Calculated properties

PBE+D3(BJ) predicts that PdS2 [Pbca] has a unit cell volume (Z = 4) of 217.4 Å³. r2SCAN predicts that Au11PdSr [C2/m] has a unit-cell volume (26 atoms) of 498.4 Å³.